r²SCAN predicts that C49-titanium disilicide (spin-orbit: if heavy) has a phonon-limited resistivity at 300 K along the best direction of 13.06 μΩ cm, a ratio of the highest to the lowest resistivity by direction of 2.85, a phonon-limited resistivity at 77 K by Ziman's formula in r2SCAN, with any correction for spin-orbit coupling of 1.02 μΩ cm, a rise of the phonon-limited resistivity with temperature at 300 K in r2SCAN, with any correction for spin-orbit coupling of 0.438 % per K, a Drude lifetime of the electrons at 300 K in r2SCAN, with any correction for spin-orbit coupling of 26.1 fs and a plasma energy in r2SCAN, with any correction for spin-orbit coupling of 3.32 eV. PBEsol gives Fe<sub>8</sub>Al (R-3) a phonon-limited resistivity at 300 K along the best direction of 16.41 μΩ cm, a mean spin polarisation of a current that phonons alone scatter of 58 %, a size of the mean spin polarisation of a current that phonons alone scatter of 58 % and a largest spin polarisation along any direction of a current that phonons alone scatter of 64 %. PBEsol gives MnCoNi<sub>6</sub> (Fm-3m) a phonon-limited resistivity at 300 K along the best direction of 3.43 μΩ cm, a mean spin polarisation of a current that phonons alone scatter of 86 %, a size of the mean spin polarisation of a current that phonons alone scatter of 86 % and a largest spin polarisation along any direction of a current that phonons alone scatter of 86 %. r²SCAN predicts that LaPt (Cmcm) has a phonon-limited resistivity at 300 K along the best direction of 13.75 μΩ cm. PBEsol gives Mn<sub>2</sub>Fe<sub>3</sub>Al<sub>3</sub> (Cmmm) a phonon-limited resistivity at 300 K along the best direction of 34.70 μΩ cm, a mean spin polarisation of a current that phonons alone scatter of 49 %, a size of the mean spin polarisation of a current that phonons alone scatter of 49 % and a largest spin polarisation along any direction of a current that phonons alone scatter of 68 %. r²SCAN gives dinickel boride (Fm-3m) (spin-orbit: if heavy) a phonon-limited resistivity at 300 K along the best direction of 5.69 μΩ cm, a ratio of the highest to the lowest resistivity by direction of 1.00, a phonon-limited resistivity at 77 K by Ziman's formula in r2SCAN, with any correction for spin-orbit coupling of 0.69 μΩ cm, a rise of the phonon-limited resistivity with temperature at 300 K in r2SCAN, with any correction for spin-orbit coupling of 0.405 % per K, a Drude lifetime of the electrons at 300 K in r2SCAN, with any correction for spin-orbit coupling of 21.9 fs and a plasma energy in r2SCAN, with any correction for spin-orbit coupling of 6.26 eV.